Calculations on C6H10CoO6 in C2/c with r2SCAN+U+rVV10 yield an E_hull of 171 meV/atom and a mass density of 1.98 g cm⁻³.
With r2SCAN+rVV10 with HSE06 band edges, we obtain for Co on V's site in α-V2O5 in Pmmn (in the growth that favours it most) (remark: further charges may be stable) a defect formation energy with EF halfway between the VBM and CBM of 2.73 eV.
With PBE0, we obtain for Li on Be's site next to a vacancy of Be in wurtzite BeO in P63mc (remark: Li_Be–v_Be(+1) can rearrange into a lower defect; Li_Be–v_Be can rearrange into a lower defect) a (+/0) CTL above the VBM of 0.77 eV.
With r2SCAN, we obtain for Sc2IrO6 in P42/mnm (remark: without scattering by spins) a lattice thermal conductivity along the a axis at 300 K from the Boltzmann transport equation with r2SCAN of 13.27 W/m-K, a component of the lattice thermal conductivity tensor along b at 300 K (DFT-r2SCAN, BTE) of 13.27 W/m-K, a lattice thermal conductivity along the c axis at 300 K (BTE, r2SCAN) of 14.12 W/m-K, a κL (avg., isotopically pure, 300 K, r2SCAN-BTE) of 13.57 W/m-K and a lattice thermal conductivity along the most conductive direction at 300 K (BTE, r2SCAN) of 14.12 W/m-K.
Calculations on Sr10Bi3Sb3 in P-62m with r2SCAN+rVV10 yield an E_f of -1.16 eV per atom.
With r2SCAN, we obtain for Sr2Au3ZnSn4 in P-4m2 a reflectivity for light of wavelength 450 nm of 50 %, a reflectivity for light of wavelength 550 nm of 53 %, a reflectivity for light of wavelength 633 nm of 51 % and a reflectivity for light of wavelength 650 nm of 50 %.
With TASK, we obtain for Ag2HgSiS2Te2 in C2 a harmonic average of the effective mass of holes over crystal directions of 0.853 mₑ.
Calculations on a (40-1) slab of LaCu2In2 in C2/m with r2SCAN+rVV10 yield a work function φ of 3.87 eV.
With r2SCAN+rVV10, we obtain for zinc tetrafluoroborate (Zn(BF4)2) in C2/m a shear modulus G of 10.7 GPa, an elastic modulus (E) of 27.5 GPa, a Poisson ratio of 0.28, a mass density of 3.19 g cm⁻³, a K of 15.8 GPa and a universal elastic anisotropy index of 4.1.
Calculations on NaScSiS4 in P21/m with r2SCAN yield an electron effective mass m* of 1.70 mₑ.
Calculations on In5P4Sb in I-4m2 ((001) biaxial strain, ε = -1%) with HSE06 yield a calculated band gap of 0.72 eV.
Calculations on S substituting for F (S_F) in BaSr3F8 in Pm-3m with r2SCAN with HSE06 band edges (remark: further charges may be stable) yield a (0/−) CTL above the VBM of 4.79 eV and a (0/−) CTL below the CBM of 3.84 eV.
With PBEsol, we obtain for BaBi2S6 in P-31m a volume per atom of 29.2 A^3/atom.
Calculations on BiAlS2 in P3m1 with r2SCAN+rVV10 yield an imaginary part of the dielectric constant due to interband transitions at 3 eV of 6.4 and an imaginary part of the dielectric constant due to interband transitions at 5 eV of 6.0.
Calculations on mobile holes (h⁺) in GaSnF5 in C2/c with r2SCAN + SOC yield a maximum power factor divided by relaxation time at 300 K of 18 ×10¹⁰ W/(m K² s), a maximum power factor divided by relaxation time at 600 K of 24 ×10¹⁰ W/(m K² s) and a maximum power factor divided by relaxation time at 900 K of 26 ×10¹⁰ W/(m K² s).
With r2SCAN, we obtain for LuZnPO in R-3m a lowest q = 0 optical phonon frequency ν_opt (minus sign if imaginary) of 81.02 cm^-1, an average electronic part of the relative permittivity of 7.779 and a mean long-wavelength refractive index of 2.789.